Mo2B on GaAs(110) | r²SCAN with HSE06 band edges (remark: this method failed its lab check) | electron injection barrier 0.53 eV | hole injection barrier 0.69 eV
Ag(111) on a SrCaSn(001) substrate | r²SCAN+rVV10 with HSE06 band edges (remark: this method failed a lab check: a barrier's change between two metals on one substrate) | electron injection barrier 0.430 eV | hole injection barrier 0.189 eV
B in place of Si at the interface of Er3Si5(0001) on Si(111), 1.3×10¹⁴ per cm² | DFT (r2SCAN) (remark: another sort of site lies lower; an idealized interface; this method failed its lab check) | barrier height for electrons (Φ_B,n) 0.63 eV | φ_B,p 0.15 eV
Pmmn Cu3Al(100) on Pnma GdAlO3(110) | r²SCAN+rVV10 with HSE06 band edges (remark: this method failed a lab check: a barrier's change between two metals on one substrate; 4f levels left out) | electron injection barrier 2.68 eV | hole injection barrier 4.16 eV
film of HfGa3 on β-Ga2O3(100) | r²SCAN with HSE06 band edges (remark: this method failed its lab check) | electron injection barrier 0.14 eV | hole injection barrier 4.05 eV
Al on AlP(001) | r²SCAN with HSE06 band edges (remark: this method failed a lab check: a barrier's change between two contacts on one III–V crystal; this method failed a lab check: a barrier's change between two nitrides or other such compounds on Si or Ge) | electron injection barrier 0.704 eV | hole injection barrier 1.55 eV
HfRu(111) on a La2GeI2(0001) substrate | r²SCAN+rVV10 with HSE06 band edges (remark: this method failed a lab check: a barrier's change between two metals on one substrate) | electron injection barrier -0.09 eV | hole injection barrier 0.73 eV
film of Nb3In on CdSe(0001) | r²SCAN with HSE06 band edges (remark: this method failed its lab check) | electron injection barrier -0.43 eV | hole injection barrier 1.85 eV
film of NiGe on In2AsP(110) | r²SCAN with HSE06 band edges (remark: this method failed a lab check: a barrier's change between two contacts on one III–V crystal; this method failed a lab check: a barrier's change between two nitrides or other such compounds on Si or Ge) | electron injection barrier -0.09 eV | hole injection barrier 0.84 eV
amorphous Al0.8Si0.2O1.16N0.29 on a GaN substrate | r²SCAN with hybrid band edges (remark: a learned potential made the glass; this method failed a lab check: barrier for electrons) | ΔE_c (insulator relative to the semiconductor) 2.946 eV
CuS on β-Ga2O3(100) | r²SCAN with HSE06 band edges (remark: this method failed its lab check) | electron injection barrier 1.07 eV | hole injection barrier 3.12 eV
amorphous Sc2O3 on a ML WSe2 substrate | r²SCAN with hybrid band edges (remark: a learned potential made the glass; this method failed its lab check) | ΔE_c (insulator relative to the semiconductor) 1.898 eV | ΔE_v (hole barrier) 2.117 eV
V2AlC(0001) on a BP(110) substrate | r²SCAN+rVV10 with HSE06 band edges (remark: this method failed a lab check: a barrier's change between two metals on one substrate) | electron injection barrier 1.19 eV | hole injection barrier 0.765 eV
Mg(10-10) on a Ba4Ta2O9(0001) substrate | r²SCAN+rVV10 with HSE06 band edges (remark: this method failed a lab check: a barrier's change between two metals on one substrate) | electron injection barrier 4.42 eV | hole injection barrier 1.18 eV
Ir(111) on a Rb2PtCl6(111) substrate | r²SCAN+rVV10 with HSE06 band edges (remark: this method failed a lab check: a barrier's change between two metals on one substrate) | electron injection barrier 0.437 eV | hole injection barrier 2.58 eV
amorphous Ca2Nb2O7 on Si | r²SCAN with hybrid band edges (remark: a learned potential made the glass; this method failed its lab check) | ΔE_c (insulator relative to the semiconductor) 1.022 eV | ΔE_v (hole barrier) 3.863 eV